We ran a calculation of effective masses (r2SCAN on HSE06+D3's structure, without spin-orbit coupling) on Te$_{2}$ICl [C2/m, #12] and found that its ⟨m$_{h}$*⟩ is 1.14 m₀, its electron density-of-states effective mass is 0.55 m₀, its effective electron mass m$_{n}$* in the direction of lowest mass is 0.14 m₀, its electron effective mass in the heaviest direction is 3.58 m₀, its energy separation to the next conduction band at the CBM is 0.42 eV and its hole DOS mass is 2.81 m₀. We ran r2SCAN+rVV10, averaged at 300 K on ZnBeP$_{2}$Se$_{6}$ [R3, #146] and found that its ⟨m$_{h}$*⟩ is 0.88 m₀. When AgGaTeSe [Cc] is calculated with r2SCAN+rVV10, averaged at 300 K, the ⟨m$_{h}$*⟩ is 0.39 m₀. When CaBiO$_{3}$ [R3, #146] is calculated with r2SCAN+rVV10, averaged at 300 K, the ⟨m$_{h}$*⟩ is 1.80 m₀. When PoO$_{2}$ [P$\bar{3}$m1, #164] is calculated with r2SCAN+D4, averaged at 300 K, the ⟨m$_{h}$*⟩ is 1.40 m₀. When Cs$_{2}$NiVI$_{6}$ [Fm$\bar{3}$m, #225] is calculated with r2SCAN+U, averaged at 300 K, the ⟨m$_{h}$*⟩ is 2.72 m₀. We ran a calculation of effective masses (r2SCAN on HSE06's structure, without spin-orbit coupling) on LiBa$_{2}$CuH$_{6}$ [Fm$\bar{3}$m, #225] and found that its ⟨m$_{h}$*⟩ is 0.33 m₀, its electron density-of-states effective mass is 0.52 m₀, its effective electron mass m$_{n}$* in the direction of lowest mass is 0.50 m₀, its electron effective mass in the heaviest direction is 0.50 m₀, its energy separation to the next conduction band at the CBM is 3.15 eV and its hole DOS mass is 0.68 m₀. When CaSc$_{2}$O$_{4}$ [Fd$\bar{3}$m, #227] is calculated with r2SCAN, averaged at 300 K, the ⟨m$_{h}$*⟩ is 1.88 m₀. When Rb$_{2}$TlInBr$_{6}$ [Fm$\bar{3}$m, #225] is calculated with r2SCAN+rVV10, averaged at 300 K, the ⟨m$_{h}$*⟩ is 0.58 m₀. We ran r2SCAN+rVV10, averaged at 300 K on MgTeO$_{4}$ [Cmmm, #65] and found that its ⟨m$_{h}$*⟩ is 1.64 m₀. We ran r2SCAN+rVV10, averaged at 300 K on Ge$_{4}$Te$_{3}$I$_{2}$ [Cm, #8] and found that its ⟨m$_{h}$*⟩ is 0.26 m₀. When chalcopyrite CuGaSe$_{2}$ [I$\bar{4}$2d, #122] is calculated with a calculation of effective masses (r2SCAN on HSE06's structure, without spin-orbit coupling), the ⟨m$_{h}$*⟩ is 0.66 m₀, the electron density-of-states effective mass is 0.09 m₀, the effective electron mass m$_{n}$* in the direction of lowest mass is 0.09 m₀, the electron effective mass in the heaviest direction is 0.10 m₀, the energy separation to the next conduction band at the CBM is 1.64 eV and the hole DOS mass is 0.75 m₀. As measured, CuGaSe2 (I-42d) has a hole mass of 1.2 m_e.